Simulation summary

tetragonal Ti5Ga3 (I4/mcm) was studied in r2SCAN, where its modulus of elasticity in shear equals 74.5 GPa, its elastic modulus equals 186 GPa, its Poisson ratio (ν) equals 0.25, its density equals 5.75 g cm⁻³, its modulus of hydrostatic compression equals 123 GPa and its universal anisotropy factor AU equals 0.20.
A neutral vacancy on the Hf sublattice (V_Hf) in hexagonal Hf6NiGa2 (P-62m) (3g site at (0.75, 0, 0.5), under Hf-rich conditions) was studied in r2SCAN (remark: ends as Ni on Hf's site beside a vacancy of Ni), where its E_f equals 2.86 eV.
Within r2SCAN, hexagonal Hf6AuAl2 (P-62m) is found to have a mean atoms-in-molecules (AIM) basin volume for Hf of 18.7 Å^3, a mean atoms-in-molecules (AIM) basin volume for Au of 26.3 Å^3 and a mean atoms-in-molecules (AIM) basin volume for Al of 22.5 Å^3.
Within r2SCAN, the (112) surface of tetragonal LaZn2Al2 (I4/mmm) (top layer Zn, then LaAl2) is found to have an outward displacement of the outermost Zn atoms relative to the slab centre of -0.18 Å.
orthorhombic Mg4Te3Se (Pmm2) (temperature: 600, bands: hse06, carriers: holes, doping: 19) was studied in AMSET without the carriers' screening of phonons (r2SCAN's bands fitted to HSE06's, with spin-orbit coupling), where its Seebeck coefficient calculated with AMSET at 600 K and a hole concentration of 10¹⁹ cm⁻³ equals 418 μV K⁻¹, its AMSET-calculated p-type power factor maximized over carrier concentration at 600 K equals 4.2 μW/(cm K²), its AMSET best-axis power factor S²σ at optimal hole doping at 600 K equals 7.1 μW/(cm K²), its best-to-worst-axis S²σ ratio at 600 K from AMSET, at the hole concentration that maximises the best-axis S²σ equals 3.5 and its dimensionless figure of merit at 600 K, optimized over hole concentration, for an assumed phonon thermal conductivity equals 0.22.
Nb6WMn (I4/mmm) was studied in r2SCAN, where its B0 equals 168 GPa.
CB electrons in monoclinic AuAsO3 (C2/m) was studied in r2SCAN+SOC (remark: The undoped crystal's own electrons and holes change the coefficient by 10 μV/K or more up to 10²⁰ per cm³ at 300 K, up to 10²⁰ at 600 K and up to 10²⁰ at 900 K, and the second set's often at heavier doping and lower temperature too. Those values hang on the overlap, and on giving electrons and holes the same relaxation time. r2SCAN can close a real gap. HSE06 gives these bands a gap of 0.30 eV), where its Seebeck coefficient at room temperature and a carrier concentration of 1e+18 cm⁻³ equals -3 μV K⁻¹, its Seebeck coefficient at room temperature and a carrier concentration of 1e+19 cm⁻³ equals -16 μV K⁻¹, its Seebeck coefficient at room temperature and a carrier concentration of 1e+20 cm⁻³ equals -80 μV K⁻¹ and its Seebeck coefficient at room temperature and a carrier concentration of 1e+21 cm⁻³ equals -18 μV K⁻¹.
orthorhombic AlInN2(010) [wurtzite (10-10)]/trigonal SiO2(10-10) was studied in r2SCAN+rVV10 with HSE06 band edges, where its valence band discontinuity ΔEv (positive if higher in the film) equals 2.41 eV and its conduction band discontinuity ΔEc (positive if higher in the film) equals -2.94 eV.
Within r2SCAN+rVV10, La6BiAs2S3 (C2/m) is found to have a stiffness coefficient c44 of 74.3 GPa, a stiffness coefficient c55 of 33.2 GPa, a stiffness coefficient c66 of 30.3 GPa, a stiffness coefficient c15 of 20.8 GPa, a stiffness coefficient c25 of -10.4 GPa and a stiffness coefficient c35 of -7.4 GPa.
Within TASK, orthorhombic YZn2AlGa (Pma2) ((2+2) SL) is found to have an electronic density of states near the Fermi level (within about 0.4 eV) of 0.210 states/eV per atom.
rhombohedral Y2PTe (R3m) was studied in r2SCAN+rVV10, where its mean atoms-in-molecules (AIM) basin volume for Y equals 16.3 Å^3, its mean atoms-in-molecules (AIM) basin volume for P equals 31.4 Å^3 and its mean atoms-in-molecules (AIM) basin volume for Te equals 39.1 Å^3.
monoclinic Ba2Cu2Te2S (C2/m) was studied in r2SCAN+rVV10 shifted to the HSE06 gap, where its calculated optical absorption onset relative to Eg equals 0.18 eV, its E_onset (direct absorption, α = 10/μm) equals 2.87 eV, its optical absorption coefficient for vertical transitions at a wavelength of 589 nm equals 3.8 per μm and its photovoltaic efficiency limit of a 0.5 μm film from direct optical transitions equals 23.5 %.
Within r2SCAN+SOC, monoclinic AgCdGaTe3 (Cm) (remark: The undoped crystal's own electrons and holes change the coefficient by 10 μV/K or more up to 10¹⁹ per cm³ at 600 K and up to 10¹⁹ at 900 K, and the second set's often at heavier doping and lower temperature too. Those values, of which some even have their sign reversed, hang on the gap, and on giving electrons and holes the same relaxation time. r2SCAN usually makes a gap too narrow. HSE06 gives these bands a gap of 0.61 eV) is found to have a Seebeck coefficient S of the undoped material at room temperature of -205 μV K⁻¹, a Seebeck coefficient S of the undoped material at 600 K of -122 μV K⁻¹ and a Seebeck coefficient S of the undoped material at 900 K of -103 μV K⁻¹.
tetragonal Al3P2As (P-4m2) was studied in PBEsol (remark: doubtful), where its total (electronic + ionic) dielectric constant equals 10.9.
A thin film exposing the (110) face of barium vanadium sulfide (ca. 11 Å thick, outermost sulfur exchanged for tellurium) was studied in PBEsol, where its net magnetization equals 0.09 Bohr magnetons per atom.
A neutral vacancy on the Cu sublattice (V_Cu) in bandylite (H4CuBO4Cl) (44-atom host supercell) was studied in PBEsol (remark: doubtful: the moment doesn't fit the electron count, so bands are partly filled on this k-mesh), where its total spin moment ms of the cell equals 4.259 μ_B and its maximum spin magnetic moment on a single atom equals 0.869 μ_B.